First-principles data

LaOsGe₃ (space group No. 107) by PBEsol with spin–orbit coupling -> (1/ρ)(dρ/dT) at 300 K 0.36 % per K, 77 K resistivity 5.6 micro-ohm cm, 8 nm wire resistivity at 300 K along the best of three axes 34 micro-ohm cm, electronic mean free path λ at T = 300 K weighted by contribution to the current 6.5 nm, τ_Drude (300 K) 11 fs, electron thermal conductivity ke at 300 K (WF law) 22 W/mK
amorphous Si₂N₂O, calcium interstitial, site average by HSE (remark: this method missed its lab check in oxides; a learned potential made the glass; only 3 of 6 sites gave a value) -> vertical level position in the gap measured from EV, charge change +1 to +2 1.38 eV, vertical charge transition level below the CBM, charge +1 to +2 3.31 eV, vertical level position in the gap measured from EV, charge change 0 to +1 1.33 eV, vertical charge transition level below the CBM, charge 0 to +1 3.37 eV
Mn₃PdN antiperovskite by r²SCAN -> αV/3 at 300 K 12.2 ppm/K, mean coefficient of linear thermal expansion from 300 to 1000 K 13.2 ppm/K, coefficient of thermal expansion at 300 K in the full quasiharmonic approximation 13.0 ppm/K, thermal expansivity due to electrons -0.1 ppm/K, Grüneisen parameter γ at 300 K 1.65, thermal pressure slope αV·KT at 300 K 4.8 MPa/K
HfZrTi2O8 (space group Cm), -2.4% biaxial strain in the (001) plane by r²SCAN -> effective mass of electrons 1.07 m0
La₃BeScS₇ (space group No. 173), 300 K by r²SCAN -> heat-carrier mean free path (median) 38 nm, median phonon group velocity (heat-carrying modes) 2.4 km/s, median relaxation time of heat-carrying phonons 15 ps
V₁₂FeAl₃ (space group No. 47) by r²SCAN -> d ln M/d ln V 6.32, bulk modulus 169 GPa
Ta(110) (Im-3m) deposited on BaGeO₃(001) (P2₁2₁2₁), fit 2 by r2SCAN+rVV10 -> minimum distance across the interface d_min 2.10 Å, interface dipole potential step ΔV 3.50 eV
MgAg2TiS4 (space group I-4) by RS-DDH -> calculated band gap 2.34 eV
HfNCl/Sb₂Te₃ bilayer by r2SCAN+rVV10 with HSE06 band edges (remark: this method failed a lab check: barrier for holes) -> hole barrier from Sb₂Te₃ into HfNCl 2.31 eV
FePtNi (space group I4mm) by GGA-PBEsol -> wavenumber of the lowest-lying optical phonon at the Brillouin zone centre (negative if imaginary) 133.8 cm⁻¹
Nb₂Pt (space group No. 129) by MS-PBEl -> formation enthalpy -0.42 eV/atom
MgP₂ (space group No. 33) by r²SCAN -> bulk modulus B 59 GPa